Sr2Ag2Sn3 (Cmcm) | DFT-r2SCAN | energy above hull (E_hull) 9 meV atom⁻¹ | cohesion energy 3.23 eV atom⁻¹ | Fermi-level density of states 0.36 per eV per atom | γ_band 6.02 mJ/(mol K²) | mass per unit volume 6.41 g/cm^3 | ΔEf with SOC -0.505 eV atom⁻¹
ScZrCSe (P-6m2, no. 187) | DFT-r2SCAN | energy above hull (E_hull) 54 meV atom⁻¹ | cohesion energy 6.33 eV atom⁻¹ | Fermi-level density of states 0.48 per eV per atom | γ_band 4.56 mJ/(mol K²) | mass per unit volume 5.75 g/cm^3
G-phase V6Ni16Si7 | DFT-r2SCAN | heat capacity at constant volume (50 K) 93 J/(mol K) | heat capacity at constant volume (100 K) 328 J/(mol K) | heat capacity at constant volume (200 K) 560 J/(mol K) | heat capacity at constant volume (298 K) 638 J/(mol K) | heat capacity at constant volume (600 K) 699 J/(mol K) | heat capacity at constant volume (1000 K) 713 J/(mol K)
Cu2AlSnSe4 (I-42m, no. 121) | DFT-r2SCAN | energy above hull (E_hull) 76 meV atom⁻¹ | cohesion energy 3.59 eV atom⁻¹ | Fermi-level density of states 0.33 per eV per atom | γ_band 6.16 mJ/(mol K²) | mass per unit volume 5.13 g/cm^3 | ΔEf with SOC -0.488 eV atom⁻¹
CsFe2SbP (Cmcm, no. 63) | PBEsol+DMFT | coefficient of the T-linear term in the electronic heat capacity 33.045 mJ/(mol K²)
Nb2BiS6 (C2/m, no. 12), (001) plane strained biaxially by -1.5% | PBEsol+DMFT | coefficient of the T-linear term in the electronic heat capacity 3.402 mJ/(mol K²)
Sr2ZnSi3 (Fmmm, no. 69) | r2SCAN, harmonic, at constant volume | isochoric heat capacity at 298 K from r2SCAN harmonic lattice dynamics 136.8 J/(mol K)
Ir3Co4 (Imm2, no. 44) | PBEsol+DMFT (remark: not the ground state) | coefficient of the T-linear term in the electronic heat capacity 60.564 mJ/(mol K²)